Computed values

1. TiNi2Ga5 (I4/mmm): DFT (r2SCAN) energy above hull (E_hull) 54 meV atom⁻¹, E_coh 3.92 eV per atom, total density of states (TDOS) at EF 0.28 per eV per atom, unrenormalized Sommerfeld coefficient γ0 5.20 mJ/(mol K²), theoretical density 7.81 g/cm3
2. MgScRh4 (F-43m): PBEsol+DMFT electronic specific heat coefficient 10.326 mJ/(mol K²)
3. LiBa2EuCu4O8 (Amm2): DFT (r2SCAN) energy above hull (E_hull) 40 meV atom⁻¹, E_coh 4.68 eV per atom, total density of states (TDOS) at EF 0.31 per eV per atom, unrenormalized Sommerfeld coefficient γ0 11.7 mJ/(mol K²), theoretical density 6.30 g/cm3
4. Ba2IrSi (P-3m1): DFT (r2SCAN) energy above hull (E_hull) 60 meV atom⁻¹, E_coh 4.54 eV per atom, total density of states (TDOS) at EF 0.43 per eV per atom, unrenormalized Sommerfeld coefficient γ0 4.00 mJ/(mol K²), theoretical density 6.65 g/cm3, heat of formation with spin-orbit effects included -0.566 eV per atom
5. P2Se (P2_1/m): r²SCAN+rVV10 phonon entropy Sph(50 K) 9.3 J/(mol K), phonon entropy Sph(100 K) 27.3 J/(mol K), phonon entropy Sph(200 K) 60.0 J/(mol K), phonon entropy Sph(298 K) 84.6 J/(mol K), phonon entropy Sph(600 K) 133.2 J/(mol K), phonon entropy Sph(1000 K) 170.7 J/(mol K)
6. Si0.43N0.27C0.21H0.09 glass (2.811 g/cc): r²SCAN+rVV10 (remark: a learned potential made the glass) phonon contribution to the entropy at 300 K 1.161 k_B per atom, ZPVE 119 meV atom⁻¹
7. Ca3Cu2Zn2Si4 (Immm): DFT (r2SCAN) energy above hull (E_hull) 41 meV atom⁻¹, E_coh 3.69 eV per atom, total density of states (TDOS) at EF 0.30 per eV per atom, unrenormalized Sommerfeld coefficient γ0 7.7 mJ/(mol K²), theoretical density 3.94 g/cm3
8. Rh3Ga2S2 (R-3m): DFT (r2SCAN) energy above hull (E_hull) 156 meV atom⁻¹, E_coh 4.52 eV per atom, total density of states (TDOS) at EF 0.46 per eV per atom, unrenormalized Sommerfeld coefficient γ0 7.49 mJ/(mol K²), theoretical density 7.62 g/cm3
9. Co3Ni (Imm2): DFT (r2SCAN) energy above hull (E_hull) 28 meV atom⁻¹, E_coh 4.70 eV per atom, total density of states (TDOS) at EF 0.81 per eV per atom, unrenormalized Sommerfeld coefficient γ0 7.64 mJ/(mol K²), theoretical density 9.20 g/cm3
10. CaTiTeO6 (P312): DFT (r2SCAN) CV at 50 K 20.7 J/(mol K), CV at 100 K 61.2 J/(mol K), CV at 200 K 125.1 J/(mol K), CV at 298 K 163.8 J/(mol K), CV at 600 K 205.2 J/(mol K), CV at 1000 K 216.9 J/(mol K)
11. Ti5ZnSi2 (I4/mmm): PBEsol+DMFT electronic specific heat coefficient 20.416 mJ/(mol K²)
12. TiRhCuSn (F-43m): PBEsol+DMFT electronic specific heat coefficient 3.052 mJ/(mol K²)
13. La2Cu3Si3 (Amm2): DFT (r2SCAN) energy above hull (E_hull) 3 meV atom⁻¹, E_coh 4.83 eV per atom, total density of states (TDOS) at EF 0.35 per eV per atom, unrenormalized Sommerfeld coefficient γ0 6.56 mJ/(mol K²), theoretical density 6.14 g/cm3
14. La2TiRh4As3 (P-4m2): DFT (r2SCAN) energy above hull (E_hull) 100 meV atom⁻¹, E_coh 5.36 eV per atom, total density of states (TDOS) at EF 0.62 per eV per atom, unrenormalized Sommerfeld coefficient γ0 14.5 mJ/(mol K²), theoretical density 8.63 g/cm3
15. Ba2MnPt4Ga3 (P-4m2): DFT (r2SCAN) energy above hull (E_hull) 68 meV atom⁻¹, E_coh 4.67 eV per atom, total density of states (TDOS) at EF 0.44 per eV per atom, unrenormalized Sommerfeld coefficient γ0 10.4 mJ/(mol K²), theoretical density 10.37 g/cm3, heat of formation with spin-orbit effects included -0.790 eV per atom
16. RbCH4 (Pnma): r²SCAN+rVV10 energy above hull (E_hull) 64 meV atom⁻¹, E_coh 3.17 eV per atom, total density of states (TDOS) at EF 0.15 per eV per atom, unrenormalized Sommerfeld coefficient γ0 2.16 mJ/(mol K²), theoretical density 1.19 g/cm3
17. Fe15Ni (Pm-3m): DFT (r2SCAN) CV at 50 K 46 J/(mol K), CV at 100 K 186 J/(mol K), CV at 200 K 322 J/(mol K), CV at 298 K 362 J/(mol K), CV at 600 K 389 J/(mol K), CV at 1000 K 395 J/(mol K)
18. Y4RhPd2 (R-3m): DFT (r2SCAN) energy above hull (E_hull) 70 meV atom⁻¹, E_coh 5.05 eV per atom, total density of states (TDOS) at EF 0.53 per eV per atom, unrenormalized Sommerfeld coefficient γ0 8.82 mJ/(mol K²), theoretical density 6.74 g/cm3
19. LiMg2Al2PTe4 (P2_1): a learned potential, harmonic, at constant volume, without any electrons' part, on a structure that the potential relaxed and DFT didn't harmonic phonon heat capacity at 298 K calculated with a machine-learned potential 225 J/(mol K)
20. ScPd6Sb (P4/mmm): DFT (r2SCAN) energy above hull (E_hull) 23 meV atom⁻¹, E_coh 4.52 eV per atom, total density of states (TDOS) at EF 0.31 per eV per atom, unrenormalized Sommerfeld coefficient γ0 5.76 mJ/(mol K²), theoretical density 10.51 g/cm3, heat of formation with spin-orbit effects included -0.618 eV per atom
21. LaAu4 (I4/mmm): DFT (r2SCAN) energy above hull (E_hull) 31 meV atom⁻¹, E_coh 4.16 eV per atom, total density of states (TDOS) at EF 0.30 per eV per atom, unrenormalized Sommerfeld coefficient γ0 3.50 mJ/(mol K²), theoretical density 14.15 g/cm3, heat of formation with spin-orbit effects included -0.627 eV per atom
22. Au5Sb (P4/mmm): DFT (r2SCAN) energy above hull (E_hull) 85 meV atom⁻¹, E_coh 3.21 eV per atom, total density of states (TDOS) at EF 0.25 per eV per atom, unrenormalized Sommerfeld coefficient γ0 3.54 mJ/(mol K²), theoretical density 16.12 g/cm3, heat of formation with spin-orbit effects included 0.078 eV per atom
23. NpBeP (P6_3/mmc): DFT (r2SCAN) E_coh 4.80 eV per atom, total density of states (TDOS) at EF 0.34 per eV per atom, unrenormalized Sommerfeld coefficient γ0 2.40 mJ/(mol K²), theoretical density 9.23 g/cm3, heat of formation with spin-orbit effects included -0.913 eV per atom
24. Cr2AlC (R-3m): DFT (r2SCAN) CV at 50 K 6.8 J/(mol K), CV at 100 K 31.6 J/(mol K), CV at 200 K 63.6 J/(mol K), CV at 298 K 78.4 J/(mol K), CV at 600 K 93.2 J/(mol K), CV at 1000 K 97.2 J/(mol K) [experiment: Cr2AlC (P63/mmc): heat capacity 84 J/(mol K) (ceramic, 298 K)]
25. Ga0.41Sn0.38Zn0.21O1.585 glass: r²SCAN+rVV10 (remark: a learned potential made the glass) phonon contribution to the entropy at 300 K 2.41 k_B per atom, ZPVE 68.0 meV atom⁻¹
26. Y2AuO4 (I4/mmm): DFT (r2SCAN) energy above hull (E_hull) 234 meV atom⁻¹, E_coh 5.92 eV per atom, total density of states (TDOS) at EF 0.06 per eV per atom, unrenormalized Sommerfeld coefficient γ0 0.91 mJ/(mol K²), theoretical density 7.68 g/cm3, heat of formation with spin-orbit effects included -2.631 eV per atom
27. Tl2MnBr5 (P4/mmm): r²SCAN+U+rVV10 energy above hull (E_hull) 98 meV atom⁻¹, total density of states (TDOS) at EF 0.15 per eV per atom, unrenormalized Sommerfeld coefficient γ0 2.88 mJ/(mol K²), theoretical density 5.52 g/cm3, heat of formation with spin-orbit effects included -0.846 eV per atom
28. Ca4Ru (Pm-3m): PBEsol+DMFT electronic specific heat coefficient 10.230 mJ/(mol K²)
29. Mg2SeS (P-4m2): DFT (r2SCAN) CV at 50 K 21.6 J/(mol K), CV at 100 K 49.2 J/(mol K), CV at 200 K 79.6 J/(mol K), CV at 298 K 89.6 J/(mol K), CV at 600 K 97.2 J/(mol K), CV at 1000 K 98.8 J/(mol K)
30. FeSn2 (Fmmm): PBEsol+DMFT electronic specific heat coefficient 43.68 mJ/(mol K²)
31. ZnRh3O6 (Cmmm): DFT (r2SCAN) energy above hull (E_hull) 100 meV atom⁻¹, E_coh 4.47 eV per atom, total density of states (TDOS) at EF 0.48 per eV per atom, unrenormalized Sommerfeld coefficient γ0 11.2 mJ/(mol K²), theoretical density 7.14 g/cm3
32. Hf3Cu4Ga4 (Immm): DFT (r2SCAN) energy above hull (E_hull) 3 meV atom⁻¹, E_coh 4.59 eV per atom, total density of states (TDOS) at EF 0.29 per eV per atom, unrenormalized Sommerfeld coefficient γ0 7.5 mJ/(mol K²), theoretical density 10.46 g/cm3, heat of formation with spin-orbit effects included -0.407 eV per atom